Al$_2$MgSi$_6$O$_{16}$ in P1
functional: r²SCAN
nearest neighbours (Si–O): 1.57 Å
nearest neighbours (Al–O): 1.70 Å
nearest neighbours (Mg–O): 1.99 Å

AlTi in Pnma
functional: r²SCAN
nearest neighbours (Ti–Al): 2.73 Å

C10H13N3O7 in P21
functional: r²SCAN+rVV10
nearest neighbours (H–N): 1.02 Å
nearest neighbours (C–H): 1.08 Å
nearest neighbours (C–O): 1.21 Å
nearest neighbours (O–N): 1.23 Å
nearest neighbours (C–C): 1.38 Å

C12H18 in R-3
functional: r²SCAN+rVV10
nearest neighbours (C–H): 1.09 Å
nearest neighbours (C–C): 1.40 Å